Task: estimate the r2SCAN result for RaIrSb (P213).
Answer: total magnetic moment per formula unit 0.00 μB

Q: What does r2SCAN give for RhCuZn2 (Fm-3m)?
A: The net moment per formula unit is 0.00 μB.

Q: What does PBEsol give for orthorhombic UAs2 (Pnma, orthorhombic)?
A: The total spin moment is 1.96 μB/formula unit.

Task: estimate the PBE result for tetragonal ScFe4Al8 (I4/mmm, tetragonal).
Answer: total magnetic moment per formula unit 5.16 Bohr magnetons

Q: What does BEEF-vdW give for orthorhombic MnPt2 (Pnma, orthorhombic)?
A: The magnetic moment is 0.00 μB per formula unit.

Task: estimate the r²SCAN+U result for orthorhombic YCoO3 (Pnma, orthorhombic).
Answer: total magnetic moment 0.00 μB per formula unit

Q: What does r²SCAN+U give for W4MoO12 (P1)?
A: The net moment per formula unit is 0.00 μB.

Task: estimate the HSE06+D3 result for tetragonal Hg2InGa2AlS8 (P-4, tetragonal).
Answer: magnetic moment 0.00 μB/formula unit

Q: What does HSEsol give for Mg27TeSe26 (F-43m)?
A: The magnetic moment per formula unit is 0.00 μB.

Task: estimate the r²SCAN+U result for monoclinic MnMoF5 (C2/c, monoclinic).
Answer: total magnetic moment per formula unit 0.00 Bohr magnetons

Task: estimate the PBEsol+SOC result for cubic FeCo2Ga (Fm-3m, cubic).
Answer: total spin moment 4.98 μB per formula unit

Q: What does r2SCAN give for monoclinic MnFeHfN3 (Pc, monoclinic)?
A: The total magnetic moment is 0.00 μB/formula unit.

Q: What does LDA give for trigonal Fe3Co4Ni2Si3 (P-3m1, trigonal) (remark: another spin order may be lower)?
A: The magnetic moment per formula unit is 12.94 μB.

Task: estimate the r2SCAN result for LuAlO3 perovskite.
Answer: total magnetic moment 0.00 μB per formula unit

Task: estimate the r2SCAN result for CsPt3Tl (Pmmn).
Answer: magnetic moment 0.00 μB/formula unit

Task: estimate the r2SCAN result for tetragonal Ni8RuPt7 (P4/mmm, tetragonal).
Answer: total spin moment 11.48 μB/formula unit

Q: What does r2SCAN give for monoclinic NaLaTaMoO6 (P21, monoclinic)?
A: The total magnetic moment is 0.00 μB/formula unit.

Q: What does AM05 give for rhombohedral Bi2MnAlO6 (R3, rhombohedral) (remark: another spin order may be lower)?
A: The magnetic moment is 4.0 μB/formula unit.

Q: What does r2SCAN give for monoclinic Rb2SiS3 (C2/m, monoclinic)?
A: The magnetic moment is 0.00 μB/formula unit.

Task: estimate the r²SCAN+rVV10 result for SrAl2Sb2O7 (R-3).
Answer: total magnetic moment 0.00 μB/formula unit

Task: estimate the r2SCAN result for orthorhombic LaOs2B2 (Fddd, orthorhombic).
Answer: total spin moment 0.00 μB/formula unit

Task: estimate the r2SCAN result for hexagonal ScPtGe (P63/mmc, hexagonal).
Answer: magnetic moment 0.00 μB per formula unit

Task: estimate the r²SCAN+U result for rhombohedral La2NiCoO6 (R-3, rhombohedral).
Answer: net magnetic moment 3.0 μB per formula unit

Q: What does PBE give for trigonal MnFeTe2 (P-3m1, trigonal) (remark: another spin order may be lower)?
A: The net moment is 4.99 μB/formula unit.

Task: estimate the HSE06 result for rhombohedral Bi6O8Te (R-3, rhombohedral).
Answer: magnetic moment 0.00 μB per formula unit

Q: What does optB86b-vdW give for tetragonal CaPdCoSb2 (P-4m2, tetragonal)?
A: The magnetic moment per formula unit is 0.00 μB.

Task: estimate the HSE06 result for tetragonal Ba2FeWO6 (P4mm, tetragonal).
Answer: magnetic moment per formula unit 0.00 μB

Q: What does HSEsol give for cubic Cu3Sn2Si3P6 (I-43m, cubic)?
A: The net magnetic moment is 0.00 μB/formula unit.

Q: What does r2SCAN give for tetragonal YHgSn2 (P4/mmm, tetragonal)?
A: The net magnetic moment is 0.00 μB per formula unit.

Q: What does r2SCAN give for cubic Ba2Pd4H (F-43m, cubic)?
A: The magnetic moment per formula unit is 0.00 μB.

Q: What does optB88-vdW+U give for tetragonal SrCo3O4 (P4/mmm, tetragonal) (remark: another spin order may be lower)?
A: The total spin moment per formula unit is 9.00 μB.

Q: What does r²SCAN+rVV10 give for orthorhombic CaAgSF (Pcca, orthorhombic)?
A: The magnetic moment is 0.00 μB per formula unit.